Simulation summary

When K2GeCl6 (I4/m) is calculated with DFT-PBEsol, the cell volume is 461.6 Å³, the number of formula units Z is 2 and the volume per atom is 25.64 Å³.
We ran PBE0 on thortveitite-type Ca2As2O7 (C2/m) and found that its cell volume (22 atoms) is 318.6 Å³.
We ran PET-MAD-S 1.6 (machine-learned potential) on BiMgS2Br (C2/m) and found that its cell volume (20 atoms) is 482.2 Å³ and its volume per atom is 24.11 Å³.
We ran SevenNet-l3i5 (machine-learned potential) on RhFe3Hf4 (Pmmm) and found that its cell volume (8 atoms) is 128.3 Å³.
We ran DFT (r2SCAN) on Al2SnO5 (Cmcm) and found that its cell volume (32 atoms) is 350.1 Å³.
When barium peroxide (Immm) is calculated with HISS, the cell volume is 108.6 Å³ and the number of atoms in the cell is 6.
We ran DFT (r2SCAN) on PbHgBeSe4 (C2) and found that its cell volume is 379.5 Å³ and its number of formula units Z is 2.
We ran DFT-PBEsol on Y2SrF8 (P4/mmm) and found that its cell volume is 167.1 Å³ and its number of formula units Z is 1.
We ran DFT (r2SCAN) on B2Al2NAsP2 (C2) and found that its cell volume (16 atoms) is 220.1 Å³ and its volume per atom is 13.76 Å³.
When KAg3Se2 (C2/m) is calculated with DFT-PBE, the cell volume (Z = 4) is 597.5 Å³.
We ran RPBE on antifluorite lithium selenide and found that its cell volume (Z = 4) is 226.5 Å³.
We ran DFT (r2SCAN) on ReAg3O4Te (P2_13) and found that its cell volume (Z = 4) is 750.2 Å³ and its volume per atom is 20.84 Å³.